Simulation summary

Compound	Space group	Theory	Lowest optical phonon at the zone centre (negative if imaginary) [cm⁻¹]
Cs2PbCl6	Fm-3m	DFT (PBEsol)	43.51